Computed values

We ran r2SCAN on dilute-limit Sn incorporation in Ru7Co (P-6m2) (remark: it replaces Ru; with a chemical potential of 0.0 eV for the replaced atom) and found that its impurity solution energy relative to its pure element is 0.47 eV.